Computed values

Within DFT-LDA, Ge$_{5}$Si$_{2}$C (space group No. 35) is found to have a lowest zone-center optical phonon frequency (negative if imaginary) of 90.13 cm-1. Measurements on GeS2 (phase not stated) find a formation enthalpy of -125.4 kJ/mol (298 K). GeS$_{2}$ (space group No. 43) was studied in BEEF-vdW (remark: doubtful: it includes the strain energy of another functional's geometry), where its E$_{f}$ equals -0.39 eV per atom. Within r²SCAN+U, CuMn2(PO4)3 (space group P-1) (at 300 K) is found to have a frequency at 50% cumulative lattice thermal conductivity for 100 nm grains of 105 cm-1 and a frequency at 90% cumulative lattice thermal conductivity for 100 nm grains of 364 cm-1. C$_{2}$H$_{5}$KN$_{3}$O$_{4}$PS (space group No. 2) was studied in r²SCAN+rVV10, where its d$_{NN}$(O–H) equals 0.98 Å, its d$_{NN}$(N–H) equals 1.03 Å, its d$_{NN}$(C–O) equals 1.24 Å, its d$_{NN}$(P–O) equals 1.51 Å, its d$_{NN}$(P–S) equals 1.95 Å and its d$_{NN}$(K–O) equals 2.67 Å. Within r²SCAN+rVV10 shifted to the HSE06 gap, RbLiErCl$_{5}$ (space group No. 15) (remark: 4f levels left out) is found to have a direct-transition absorption onset at α = 1 × 10⁴ cm⁻¹ of 6.65 eV, a calculated optical absorption onset relative to E$_{g}$ of 0.21 eV, a direct-transition absorption onset at α = 10 × 10⁴ cm⁻¹ of 6.86 eV, a direct absorption coefficient at 589 nm of 0.00 per μm and a η$_{max}$ of an ideal 0.5 μm thick solar cell (direct transitions only) of 0.0 %. Within DFT (r2SCAN), RbBaSiO$_{3}$(OH) (space group No. 4) is found to have a non-SOC r2SCAN band gap of 4.53 eV. Within DFT (r2SCAN), Sr2NiIr3Sb4 (space group P-4m2) is found to have a per-atom electron population of the occupied Ni(3d) states of 9.0, a mean energy of the filled nickel 3d states measured from the Fermi level of -1.61 eV, a per-atom electron population of the occupied Ir(5d) states of 8.4, a mean energy of the filled iridium 5d states measured from the Fermi level of -2.77 eV, a per-atom electron population of the occupied Sb(5s) states of 1.6 and a mean energy of the filled antimony 5s states measured from the Fermi level of -10.23 eV. Within strained cells' stresses (r²SCAN+D4), Y$_{2}$GeI$_{2}$ (space group No. 166) (temperature: 900, bands: hse06, carriers: electrons, doping: 19) is found to have an AMSET input longitudinal modulus of 45 GPa. Within r²SCAN+rVV10 with HSE06 band edges, P2$_{1}$/c LaTaO$_{4}$ (100) with a Pnma GdScO$_{3}$ (100) overlayer (remark: 4f levels left out) is found to have a valence band discontinuity ΔE$_{v}$ (positive if higher in the film) of 0.532 eV and a conduction band discontinuity ΔE$_{c}$ (positive if higher in the film) of 1.82 eV. TlW2MoO8 (space group P-3m1) was studied in r²SCAN+U, where its E$_{f}$ equals -2.01 eV per atom. TiAu9 (space group C2/m) was studied in DFT (r2SCAN), where its D(E$_{F}$) with spin-orbit interaction equals 0.43 per eV per atom. Within DFT (r2SCAN), ZnGeF$_{6}$ (space group No. 148) (remark: without LO-TO splitting) is found to have an ω$_{max}$(Γ) of 661 cm-1. Mg$_{5}$Pt$_{4}$Au (space group No. 123) was studied in DFT (r2SCAN), where its real permittivity ε′ at 633 nm equals -13 and its optical dielectric constant (imaginary part, 633 nm) equals 17. BaCoP (space group No. 129) was studied in r²SCAN+rVV10 (remark: metallic, and in good metals electrons carry most of the heat), where its K/G equals 1.89, its longitudinal acoustic velocity equals 3.38 km/s, its transverse sound velocity equals 1.88 km/s, its mean sound velocity v$_{m}$ equals 2.10 km/s, its Debye temperature equals 215 K and its minimal lattice thermal conductivity (k$_{min}$) equals 0.47 W m⁻¹ K⁻¹. Within DFT (r2SCAN), Ag$_{2}$SbAsS$_{4}$ (space group No. 74) is found to have a D(E$_{F}$) with spin-orbit interaction of 0.03 per eV per atom. HfS$_{2}$ (space group No. 11) was studied in DFT (r2SCAN), where its m$_{e}$* (4° from [001]) equals 0.19 m0, its electron effective mass along b equals 1.2 m0 and its effective electron mass at 4° to the a* axis equals 1.2 m0. Within r²SCAN+rVV10, CeTe$_{4}$Br$_{6}$ (space group No. 12) is found to have a ΔE(VB1–VB2) of 0.08 eV. Electrons in Cr2ZrO8 (space group P-3m1) was studied in HSE06+SOC, where its Seebeck coefficient at 600 K and a carrier concentration of 1e+18 cm⁻³ equals -706 uV/K, its Seebeck coefficient at 600 K and a carrier concentration of 1e+19 cm⁻³ equals -508 uV/K, its Seebeck coefficient at 600 K and a carrier concentration of 1e+20 cm⁻³ equals -313 uV/K and its Seebeck coefficient at 600 K and a carrier concentration of 1e+21 cm⁻³ equals -135 uV/K. Within r²SCAN+SOC, electrons in Ag2AuAsS4 (space group I-4) (remark: The undoped crystal's own electrons and holes change the coefficient by 10 μV/K or more up to 10¹⁸ per cm³ at 600 K and up to 10¹⁹ at 900 K, and the second set's often at heavier doping and lower temperature too. Those values hang on the gap, and on giving electrons and holes the same relaxation time. r2SCAN usually makes a gap too narrow. HSE06 gives these bands a gap of 0.83 eV) is found to have a Seebeck coefficient at 300 K and a carrier concentration of 1e+18 cm⁻³ of -181 uV/K, a Seebeck coefficient at 300 K and a carrier concentration of 1e+19 cm⁻³ of -67 uV/K and a Seebeck coefficient at 300 K and a carrier concentration of 1e+20 cm⁻³ of -26 uV/K. Within DFT (r2SCAN), NbMnNi4 (space group C2/m) is found to have a product of resistivity and electron mean free path along the least favourable axis of 39.8 ×10⁻¹⁶ Ω m². LiSnO(AsO4) (space group C2/c) was studied in DFT (r2SCAN), where its conduction-band density-of-states effective mass equals 0.37 m0, its conduction-band effective DOS at 300 K equals 5.7e+18 cm⁻³, its energy difference between the first and second conduction bands equals 2.46 eV, its hole effective mass equals 4.1 m0, its hole DOS effective mass equals 7.8 m0 and its N$_{V}$ (300 K) equals 5.5e+20 cm⁻³. Cd-site Er in CsCdAsSe$_{3}$ (space group No. 14) was studied in r²SCAN+rVV10 with HSE06 band edges, where its zero-phonon line for hole capture in charge state -1 equals 1.50 eV, its d$_{FC}$ (hole capture, initial charge state -1) equals 0.53 eV, its mean phonon energy of the q → q + 1 hole-capture transition with q = -1 equals 16 meV, its lower limit of the Huang-Rhys parameter for hole capture at q = -1 equals 32.7, its classical activation barrier to radiationless hole capture at a centre of charge -1 equals 0.44 eV and its emission peak energy for radiative hole capture in charge state -1 equals 0.97 eV. Within r²SCAN+rVV10, the (111) ordered Hf$_{0.5}$Zr$_{0.5}$Tc surface (space group No. 225) is found to have a surface formation energy of 2.96 J/m^2. HfCoNiPt (space group No. 47) was studied in DFT (r2SCAN), where its magnetization equals 0.18 T and its spin polarization at the Fermi level equals -86 %.